Computed values

| Compound | Symmetry | Functional | Result |
|---|---|---|---|
| intermetallic Ni3Rh2Pt3 | Immm, #71 | r²SCAN | energy above hull 21 meV/atom; cohesive energy 5.31 eV/atom; states at Fermi level 0.86 per eV per atom; unenhanced Sommerfeld coefficient 16.16 mJ/(mol K²); density 15.01 g/cm³; formation energy with spin-orbit coupling -0.074 eV/atom |
| Fe2Ga2S5 | P63/mmc | PBEsol+DMFT | electronic heat capacity coefficient γ 30.105 mJ/(mol K²) |
| Nb12AlSn3 | Pmmm | r²SCAN | energy above hull 11 meV/atom; cohesive energy 5.88 eV/atom; states at Fermi level 1.40 per eV per atom; unenhanced Sommerfeld coefficient 53.0 mJ/(mol K²); density 8.47 g/cm³; formation energy with spin-orbit coupling -0.225 eV/atom |
| calcium copper oxide (Ca3Cu2O5) | Immm, #71 | PBEsol+DMFT | electronic heat capacity coefficient γ 27.37 mJ/(mol K²) |